Simulation summary

According to AFQMC, rock-salt TlBr [Fm-3m] has a cell volume of 292.6 Å³ and a number of atoms in the cell of 8.

According to GGA-PBE, tetragonal Si$_2$GeC [P$\bar{4}$m2] has a unit-cell volume of 61.36 Å³ and a number of formula units Z of 1.

At the LDA level, HfTiN2 [P4/mmm] shows a unit cell volume of 41.04 Å³ and a number of formula units Z of 1.

At the r2SCAN+rVV10 level, Cs3Ag3Sb2 [R-3m] shows a cell volume V (hexagonal axes, Z = 3) of 869.0 Å³ and a volume per atom of 36.21 Å³.

At the r2SCAN+rVV10 level, orthorhombic NiS$_2$ [Pbca] shows a cell volume V (Z = 4) of 193.4 Å³ and a volume per atom of 16.12 Å³.

At the LDA level, tetragonal CdSnS$_2$ [P4mm] shows a conventional cell volume (4 atoms) of 90.21 Å³ and a volume per atom of 22.55 Å³.

According to GGA-PBEsol, rhombohedral KLiNb$_2$O$_6$ [R3] has a unit cell volume (hexagonal axes) of 371.8 Å³, a number of atoms in the cell of 30 and a volume per atom of 12.39 Å³.

According to LDA, CuAu3Ag2In4Sn2 [Fmm2] has a unit cell volume (Z = 4) of 1014 Å³.

According to PBE+D3(BJ), orthorhombic ZnSnO$_2$ [Pmm2] has a unit cell volume of 261.8 Å³ and a number of formula units Z of 4.

At the r2SCAN-L level, Zr2Ge [P4/nmm] shows a unit cell volume of 121.5 Å³ and a number of formula units Z of 2.

According to r²SCAN, hexagonal Ti$_5$Sb$_3$N [P6$_3$/mcm] has a conventional cell volume (Z = 2) of 301.1 Å³.

According to PBE+D3(BJ), monoclinic ordered P$_2$S$_{1.5}$Se$_{1.5}$ [Cm] has a unit cell volume of 397.1 Å³ and a number of atoms in the cell of 20.